r²SCAN+rVV10 with HSE06 band edges predicts that niobium incorporated on the titanium sublattice (Nb_Ti) in ilmenite-type TiSnO₃ (R3̄) has a no. of unpaired electrons for defect charge +1 of 0.00, a no. of unpaired electrons for defect charge 0 of 1 and a no. of unpaired electrons for defect charge -1 of 0.00.

r²SCAN with HSE06 band edges predicts that magnesium incorporated on the yttrium sublattice (Mg_Y) in cubic NaYRuH₆ (F4̄3m) (remark: further charges may be stable) has a no. of unpaired electrons for defect charge +3 of 0.00, a no. of unpaired electrons for defect charge +2 of 1, a no. of unpaired electrons for defect charge +1 of 0.00 and a no. of unpaired electrons for defect charge -1 of 0.00.